Simulation summary

ordered Rb0.5Li0.5BeCl3 in R-3 was studied in r²SCAN+rVV10 shifted to the HSE06 gap, where its ordinary-ray index of refraction at a wavelength of 589 nm equals 1.63 and its real part of the refractive index for E ∥ c at 589 nm equals 1.56. Within r2SCAN, Ti4ZnSnN2 in P-6m2 is found to have a principal EFG component Vzz at the Zn site of -9.51 ×10²¹ V/m², an EFG asymmetry (Zn) of 0.00, a modulus of the zinc nuclear quadrupole coupling e²Qq/h of 28.1 MHz, a position of the highest-frequency peak in the zinc NQR spectrum of 8.42 MHz, a principal EFG component Vzz at the Sn site of -26.6 ×10²¹ V/m² and an EFG asymmetry (Sn) of 0.00. Within HSE06, Pb substituting for Ge in GeSb4S7 in P21/m (1 in 4) is found to have a calculated largest gap near EF of 1.548 eV and a calculated E_gap (HOMO-LUMO) of 1.548 eV. Within HSE06 with spin–orbit coupling, holes in Ag2PbO2 in C2/c is found to have a (PF/τ)_max (300 K) of 18 ×10¹⁰ W/(m K² s), a (PF/τ)_max (600 K) of 37 ×10¹⁰ W/(m K² s) and a (PF/τ)_max (900 K) of 49 ×10¹⁰ W/(m K² s). Li2PdF3Cl in Amm2 was studied in r2SCAN (remark: doubtful), where its hole eff. mass (directional harmonic avg.) equals 1.042 m_0. Cs2TiI3Cl3 in Fmm2 was studied in G0W0+BSE, where its binding energy of the first direct exciton equals 1.182 eV and its excitation energy of the lowest-lying bright excitonic state equals 2.104 eV. Within r2SCAN, ScRu2P2 in I4/mmm is found to have a 11 component of the elastic stiffness tensor in Voigt notation of 351 GPa, a 12 component of the elastic stiffness tensor in Voigt notation of 146 GPa, a 13 component of the elastic stiffness tensor in Voigt notation of 116 GPa, a 33 component of the elastic stiffness tensor in Voigt notation of 334 GPa, a 44 component of the elastic stiffness tensor in Voigt notation of 76.6 GPa and a 66 component of the elastic stiffness tensor in Voigt notation of 155 GPa. Within r²SCAN+rVV10 shifted to the HSE06 gap, K2SnBr4 in P21212 is found to have an optical absorption edge at 1 μm⁻¹ (direct transitions only) of 3.56 eV, a calculated absorption onset relative to the band gap of 0.53 eV, an optical absorption edge at 10 μm⁻¹ (direct transitions only) of 4.21 eV, an absorption coefficient at 589 nm from direct transitions of 0.00 per μm and an ideal solar cell efficiency η (thickness L = 0.5 μm, direct absorption) of 0.9 %. A substitutional Li impurity at the Mg site in Mg2ZnSe2S in Cmc21 (under the most favorable growth conditions for the defect) was studied in r²SCAN with HSE06 band edges (remark: further charges may be stable), where its defect formation energy at the valence band maximum (q = +1) equals 1.91 eV, its defect formation energy at the valence band maximum (q = 0) equals 0.97 eV and its defect formation energy at the valence band maximum (q = -1) equals 1.91 eV. Sc3Ag4Al4 in Immm was studied in r2SCAN, where its modulus of rigidity equals 54.6 GPa, its Young modulus equals 137 GPa, its Poisson ratio (ν) equals 0.25, its crystallographic density Dx equals 5.54 g/cm3, its hydrostatic bulk modulus equals 91.1 GPa and its universal anisotropy index A^U equals 0.20. Within r2SCAN, Mg6AuAl2 in P-62m is found to have a spectral reflectance R(λ) at 450 nm of 82 %, a spectral reflectance R(λ) at 550 nm of 80 %, a spectral reflectance R(λ) at 633 nm of 80 % and a spectral reflectance R(λ) at 650 nm of 81 %. CB electrons in SrLaAuS3 in Cmcm was studied in r²SCAN with spin–orbit coupling, where its S at carrier concentration 1e+18 cm⁻³ and T = 300 K equals -345 uV/K, its S at carrier concentration 1e+19 cm⁻³ and T = 300 K equals -164 uV/K, its S at carrier concentration 1e+20 cm⁻³ and T = 300 K equals -75 uV/K and its S at carrier concentration 1e+21 cm⁻³ and T = 300 K equals -43 uV/K. Within HSE06, CoB in Pnma (shear strain of +4.5% between the [001] and [010] directions) is found to have a lowest zone-center optical phonon frequency (negative if imaginary) of 184.4 cm⁻¹. Within r²SCAN+rVV10, Y4GeTe4 in C2/m is found to have a B/G of 1.42, a longitudinal sound velocity vL of 3.97 km/s, a transverse wave speed cT of 2.39 km/s, a mean sound speed of 2.64 km/s, a Debye temperature θD of 250 K and a minimum lattice thermal conductivity of 0.49 W m⁻¹ K⁻¹. A substitutional Cl impurity at the O site in gamma-Ca2SiO4 in Pnma (8d: 0.16, 0.56, 0.3) was studied in r²SCAN with HSE06 band edges, where its emission linewidth at 300 K for hole capture by the -1 charge state equals 0.79 eV. Within r2SCAN, BaC2O4 in P-1 is found to have an occupation n_5p per Ba atom of 6.0, a band center ε_5p − E_VBM of occupied Ba states of -10.55 eV, an occupation n_2p per C atom of 1.9, a band center ε_2p − E_VBM of occupied C states of -6.26 eV, an occupation n_2p per O atom of 4.8 and a band center ε_2p − E_VBM of occupied O states of -3.11 eV. Within r²SCAN+rVV10, Ca2ZnBiAs in P21/m is found to have a principal EFG component Vzz at the Zn site of 11.4 ×10²¹ V/m², an EFG asymmetry (Zn) of 0.56, a modulus of the zinc nuclear quadrupole coupling e²Qq/h of 33.5 MHz, a position of the highest-frequency peak in the zinc NQR spectrum of 9.54 MHz, a principal EFG component Vzz at the Bi site of -12.6 ×10²¹ V/m² and an EFG asymmetry (Bi) of 0.54. CaScMg4 in F-43m was studied in r2SCAN (remark: metallic, and in good metals electrons carry most of the heat), where its B/G equals 1.54, its longitudinal sound velocity vL equals 6.11 km/s, its transverse wave speed cT equals 3.61 km/s, its mean sound speed equals 3.99 km/s, its Debye temperature θD equals 404 K and its minimum lattice thermal conductivity equals 0.85 W m⁻¹ K⁻¹. Within r2SCAN, the Ag3Sn (100) surface in Fm-3m (terminated by half a plane of Ag, with AgSn beneath) is found to have a surface energy per unit area of 0.7 J/m². TaPt3 in P21/m was studied in r2SCAN, where its plasma frequency equals 2.62 eV, its root-mean-square Fermi velocity equals 3.55 ×10⁵ m/s, its electrical resistivity times electron MFP equals 28.4 ×10⁻¹⁶ Ω m², its lowest free-carrier plasma energy equals 1.99 eV, its ωp,max equals 3.00 eV and its product of resistivity and electron mean free path along the most favourable axis equals 22.8 ×10⁻¹⁶ Ω m². K4NpS5 in I4/m was studied in r²SCAN+rVV10, where its net spin moment equals 0.0 μB per atom. Within TASK, tetragonal SiS2 in I-42d (under uniaxial strain of +1% in the [100] direction, other dimensions fixed) is found to have a calculated bandgap energy of 4.3 eV. Within r²SCAN with spin–orbit coupling, NaAuO2 in Cmcm is found to have a Seebeck coefficient S of the undoped material at 900 K of -461 uV/K. Within r2SCAN, TaNbP in Pnma is found to have a width of the energy range where the principal components of Re ε differ in sign of 0.00 eV and a mean imaginary part of the interband dielectric function from 800 to 2500 nm of 52. Within r²SCAN+U+rVV10 shifted to the HSE06 gap, BeInVF6 in P1 is found to have a static refractive index n(0) of 1.64, a clamped-ion dielectric permittivity ε(∞) of 2.69, a refractive index at 589 nm of 1.68, a Δn (long-wavelength limit) of 0.083, a birefringence (λ = 589 nm) of 0.117 and an Abbe number (νd) of 17. A substitutional P impurity at the S site in 1T-ZrS2 in P-3m1 was studied in r²SCAN+rVV10 with HSE06 band edges, where its zero-phonon line for electron capture in charge state 0 equals 1.14 eV, its lattice reorganization energy λ (e⁻ capture, initial q = 0) equals 0.46 eV, its ⟨ħω⟩ (e⁻ capture, initial q = 0) equals 30 meV, its lower bound on the HR factor for electron capture at charge 0 equals 15.2, its classical ΔEb for nonradiative electron capture at charge 0 equals 0.25 eV and its emission peak energy for radiative electron capture in charge state 0 equals 0.68 eV. Within r²SCAN with spin–orbit coupling, MnAu2Zn5 in I4/mmm is found to have a m_orb(Au) for M ∥ c of 0.006 μ_B. Within r2SCAN, In2TeO6 in P321 is found to have an average on-site IFC (In) of 253 N/m, an average on-site IFC (Te) of 745 N/m and an average on-site IFC (O) of 237 N/m. FrLiPbO3 in P21/m was studied in r2SCAN, where its principal EFG component Vzz at the Pb site equals 30.0 ×10²¹ V/m² and its EFG asymmetry (Pb) equals 0.96. Within r2SCAN, MnSn3S6 in P21/m is found to have a principal EFG component Vzz at the Mn site of 2.40 ×10²¹ V/m², an EFG asymmetry (Mn) of 0.64, a modulus of the manganese nuclear quadrupole coupling e²Qq/h of 19.1 MHz and a position of the highest-frequency peak in the manganese NQR spectrum of 5.37 MHz. Within r2SCAN, Mo6PtGe in Pm-3 is found to have an occupation n_4p per Ge atom of 2.9 and a DOS-weighted average of E − EF over occupied Ge 4p states of -4.32 eV. Interstitial As in wurtzite InAs in P63mc was studied in r²SCAN+rVV10 with HSE06 band edges, where its number of singly occupied orbitals in the +1 charge state equals 0.00 and its number of singly occupied orbitals in the 0 charge state equals 1.